According to r²SCAN, orthorhombic BiAlO3 [No. 26] has a highest phonon frequency of 795 cm-1, a highest longitudinal phonon frequency at gamma of 790 cm-1, a mean phonon frequency of 367 cm-1, a Debye temperature of the mean phonon frequency of 705 K, a widest phonon gap of 0 cm-1 and a zero point energy of 68.3 meV/atom. At the r²SCAN+rVV10 level, triclinic AgAu2F12 [No. 2] shows a highest phonon frequency of 672 cm-1, a highest longitudinal phonon frequency at gamma of 671 cm-1, a mean phonon frequency of 292 cm-1, a Debye temperature of the mean phonon frequency of 560 K, a widest phonon gap of 134 cm-1 and a zero point energy of 54.3 meV/atom. According to r²SCAN+rVV10, monoclinic xenon tetrafluoride [No. 14] has a highest phonon frequency of 618 cm-1, a highest longitudinal phonon frequency at gamma of 618 cm-1, a mean phonon frequency of 243 cm-1, a Debye temperature of the mean phonon frequency of 466 K, a widest phonon gap of 176 cm-1 and a zero point energy of 45.2 meV/atom. Experiment gives it a Debye temperature of 122 K (solid, stated as somewhat uncertain). According to r²SCAN+rVV10, C6H8CdCl2N2 [P21/m] has a highest phonon frequency of 3520 cm-1, a highest longitudinal phonon frequency at gamma of 3520 cm-1, a mean phonon frequency of 1080 cm-1, a Debye temperature of the mean phonon frequency of 2072 K, a widest phonon gap of 1486 cm-1 and a zero point energy of 200.9 meV/atom. At the r²SCAN+U level, monoclinic manganese(III) fluoride [No. 15] shows a highest phonon frequency of 679 cm-1, a highest longitudinal phonon frequency at gamma of 679 cm-1, a mean phonon frequency of 293 cm-1, a Debye temperature of the mean phonon frequency of 563 K, a widest phonon gap of 0 cm-1 and a zero point energy of 54.5 meV/atom. According to r²SCAN, cubic ReTeS [No. 216] (remark: may be too low, without LO-TO splitting) has a highest phonon frequency of 455 cm-1. According to r²SCAN+U, MgCoSiO4 olivine has a highest phonon frequency of 1051 cm-1, a highest longitudinal phonon frequency at gamma of 1051 cm-1, a mean phonon frequency of 444 cm-1, a Debye temperature of the mean phonon frequency of 852 K, a widest phonon gap of 181 cm-1 and a zero point energy of 82.6 meV/atom. According to r²SCAN+rVV10, monoclinic Cu2InGaTe2Se2 [No. 5] has a highest phonon frequency of 228 cm-1, a highest longitudinal phonon frequency at gamma of 227 cm-1, a mean phonon frequency of 134 cm-1, a Debye temperature of the mean phonon frequency of 258 K, a widest phonon gap of 0 cm-1 and a zero point energy of 25.0 meV/atom. According to r²SCAN+U, orthorhombic manganese orthogermanate [No. 62] has a highest phonon frequency of 807 cm-1, a highest longitudinal phonon frequency at gamma of 807 cm-1, a mean phonon frequency of 343 cm-1, a Debye temperature of the mean phonon frequency of 658 K, a widest phonon gap of 144 cm-1 and a zero point energy of 63.8 meV/atom. According to r²SCAN, half-Heusler TiFeSb has a highest phonon frequency of 261 cm-1, a mean phonon frequency of 184 cm-1, a Debye temperature of the mean phonon frequency of 353 K, a widest phonon gap of 25 cm-1, a zero point energy of 34.2 meV/atom and an isochoric specific heat at 298 K of 0.309 J/(g K). At the r²SCAN+U level, GaWMoO6 [Pc] shows a highest phonon frequency of 821 cm-1, a mean phonon frequency of 384 cm-1, a Debye temperature of the mean phonon frequency of 737 K, a widest phonon gap of 22 cm-1, a zero point energy of 71.4 meV/atom and an isochoric specific heat at 298 K of 0.373 J/(g K). At the r²SCAN level, BaCdP2O7 [P-1] shows a highest phonon frequency of 1224 cm-1, a highest longitudinal phonon frequency at gamma of 1224 cm-1, a mean phonon frequency of 454 cm-1, a Debye temperature of the mean phonon frequency of 871 K, a widest phonon gap of 161 cm-1 and a zero point energy of 84.5 meV/atom. At the r²SCAN level, Cu2ZnSiSe4 [I-4] shows a highest phonon frequency of 406 cm-1, a highest longitudinal phonon frequency at gamma of 405 cm-1, a mean phonon frequency of 173 cm-1, a Debye temperature of the mean phonon frequency of 332 K, a widest phonon gap of 145 cm-1 and a zero point energy of 32.2 meV/atom. According to r²SCAN, NZP-type CdZr4(PO4)6 has a highest phonon frequency of 1266 cm-1, a highest longitudinal phonon frequency at gamma of 1266 cm-1, a mean phonon frequency of 485 cm-1, a Debye temperature of the mean phonon frequency of 930 K, a widest phonon gap of 282 cm-1 and a zero point energy of 90.2 meV/atom. At the r²SCAN level, monoclinic Ba3Al10TiO20 [No. 12] shows a highest phonon frequency of 988 cm-1, a highest longitudinal phonon frequency at gamma of 986 cm-1, a mean phonon frequency of 436 cm-1, a Debye temperature of the mean phonon frequency of 837 K, a widest phonon gap of 12 cm-1 and a zero point energy of 81.1 meV/atom. At the r²SCAN level, triclinic Ba5Ti2N6 [No. 2] shows a highest phonon frequency of 783 cm-1, a mean phonon frequency of 265 cm-1, a Debye temperature of the mean phonon frequency of 509 K, a widest phonon gap of 72 cm-1, a zero point energy of 49.3 meV/atom and an isochoric specific heat at 298 K of 0.315 J/(g K).